Simulation summary

monoclinic Mn5NiBr12 (space group #12) by r²SCAN+U+rVV10 -> hole mass within layers 1.6 m_e, hole density of states mass 3.1 m_e, effective density of valence states at 300 K 1.4e+20 per cm³, distance to the next valence band of its spin 0.00 eV, distance to the valence top of the other spin 0.26 eV
monoclinic TiNaI4 (space group #10) by r²SCAN+U+rVV10 -> hole mass within layers 3.1 m_e, hole density of states mass 5.2 m_e, effective density of valence states at 300 K 3e+20 per cm³, distance to the next valence band of its spin 0.00 eV, distance to the valence top of the other spin 0.03 eV